Calculated properties

We ran PET-OMat-S (machine-learned potential) on Rb3NbSe2Te2 [#42] and found that its volume of the conventional unit cell is 1346 Å³ and its number of formula units Z is 4.

When the rubidium sodium iridium fluoride Rb2NaIrF6 [#225] is calculated with LDA, the volume of the conventional unit cell is 572.1 Å³ and the number of atoms in the cell is 40.

When UPdCu4 [F-43m] is calculated with SevenNet-l3i5 (machine-learned potential), the volume of the conventional unit cell (Z = 4) is 349.5 Å³.

When BaRh6Bi4 [P-6m2] is calculated with r2SCAN, the volume of the conventional unit cell is 224.2 Å³, the number of formula units Z is 1 and the volume per atom is 20.38 Å³.

When the rubidium niobium selenide RbNb6Se8 [#147] is calculated with r2SCAN+rVV10, the volume of the conventional unit cell (Z = 1) is 311.7 Å³.

We ran PBE on yttrium tantalate [#14] and found that its volume of the conventional unit cell is 305.9 Å³ and its number of atoms in the cell is 24.

When the copper chromium fluoride Cu2CrF9 [#15] is calculated with r2SCAN+U, the volume of the conventional unit cell (48 atoms) is 529.9 Å³.

We ran PET-MAD-S 1.6 (machine-learned potential) on Na2BF5 [I41/amd] and found that its volume of the conventional unit cell (Z = 4) is 421.3 Å³.

When the Lu-Au compound LuAu2 [#139] is calculated with CHGNet 0.3.0 (machine-learned potential), the volume of the conventional unit cell (6 atoms) is 123.1 Å³ and the volume per atom is 20.52 Å³.

We ran GFN1-xTB (tight binding) on In2Al2NAs3 [#160] and found that its volume of the conventional unit cell (hexagonal axes, 24 atoms) is 506.0 Å³ and its volume per atom is 21.08 Å³.

When Pb2Ge2SeTe3 [#47] is calculated with MACE-MPA-0 (machine-learned potential), the volume of the conventional unit cell is 242.8 Å³ and the number of formula units Z is 1.

When the sodium iron oxide Na4FeO3 [#9] is calculated with r2SCAN, the volume of the conventional unit cell (32 atoms) is 468.8 Å³.

We ran PBEsol on rutile molybdenum dioxide and found that its volume of the conventional unit cell is 67.50 Å³ and its number of formula units Z is 2.

We ran r2SCAN on CsRbAu2Cl2F4 [#8] and found that its volume of the conventional unit cell is 512.7 Å³ and its number of atoms in the cell is 20.

When Li2Ga2SiS6 [Cc] is calculated with r2SCAN+SOC, the volume of the conventional unit cell (Z = 4) is 913.2 Å³.

We ran HSE06 on strontium trisulfide [#41] and found that its volume of the conventional unit cell is 407.0 Å³ and its number of formula units Z is 4.

We ran PBE on the Ru-Co compound RuCo [#166] and found that its volume of the conventional unit cell (hexagonal axes, Z = 3) is 75.03 Å³.

When the titanium vanadium oxide Ti2VO5 [#9] is calculated with r2SCAN+U, the volume of the conventional unit cell is 342.4 Å³ and the number of formula units Z is 4.

We ran r2SCAN on ScCuOSe [#129] and found that its volume of the conventional unit cell is 118.5 Å³ and its number of formula units Z is 2.

When hexagonal Mn5Si3 [P63/mcm] is calculated with r2SCAN, the volume of the conventional unit cell is 202.4 Å³ and the number of formula units Z is 2.

When the cadmium strontium iridium oxide Cd2SrIrO6 [#225] is calculated with PBEsol, the volume of the conventional unit cell (40 atoms) is 588.1 Å³.

We ran r2SCAN on Sc4O3N [#221] and found that its volume of the conventional unit cell (8 atoms) is 88.32 Å³.

When tetragonal lanthanum fluoride selenide is calculated with r2SCAN, the volume of the conventional unit cell (6 atoms) is 123.5 Å³.

When AlGa3P3As [#38] is calculated with PBE, the volume of the conventional unit cell is 349.4 Å³ and the number of formula units Z is 2.

When Ge2TeS2Se [#8] is calculated with HSE06+D3(BJ), the volume of the conventional unit cell (12 atoms) is 336.0 Å³.

When the copper silver iodide Cu3AgI4 [#215] is calculated with WC, the volume of the conventional unit cell (Z = 1) is 224.1 Å³ and the volume per atom is 28.01 Å³.

When InVO4 [I41/a] is calculated with PET-MAD-S 1.6 (machine-learned potential), the volume of the conventional unit cell is 263.5 Å³ and the number of atoms in the cell is 24.

When the Ce-Mg-Sn compound CeMgSn [#62] is calculated with r2SCAN, the volume of the conventional unit cell (12 atoms) is 331.9 Å³.

We ran rSCAN on Cs2AuCl [Fm-3m] and found that its volume of the conventional unit cell (Z = 4) is 601.5 Å³ and its volume per atom is 37.59 Å³.

When the Ba-Au compound BaAu5 [#216] is calculated with r2SCAN+rVV10, the volume of the conventional unit cell (24 atoms) is 509.6 Å³.

We ran HSE06 on SrFeTeO6 [C2] and found that its volume of the conventional unit cell is 245.5 Å³ and its number of formula units Z is 2.

We ran PBEsol on Ti2ZnSn [I4/mmm] and found that its volume of the conventional unit cell is 132.7 Å³, its number of formula units Z is 2 and its volume per atom is 16.59 Å³.